First-principles data

[r²SCAN+rVV10 with HSE06 band edges] Rb2Zn2AsP (P-6m2), As on Zn's site, site 1c at 1/3 2/3 0, in the growth that favours it most (remark: further charges may be stable): defect formation energy at mid-gap = 1.33 eV
[r²SCAN with HSE06 band edges] HoTaO4 (C2/c, #15), vacancy on the oxygen sublattice, Wyckoff position 8f (0.24, 0.47, 0.21), at the chemical potential limit most favorable to the defect: defect formation energy at mid-gap = 0.13 eV
[r²SCAN+rVV10 with HSE06 band edges] TlAgTe (Pnma, #62), nitrogen atom occupying a tellurium lattice site, Δμ at the growth limit of lowest defect ΔHf (remark: further charges may be stable): defect formation energy at mid-gap = 4.18 eV
[r²SCAN with HSE06 band edges] ilmenite-type ZnGeO3 (R-3, #148), aluminum atom occupying a germanium lattice site, Δμ at the growth limit of lowest defect ΔHf (remark: further charges may be stable): defect formation energy at mid-gap = 0.92 eV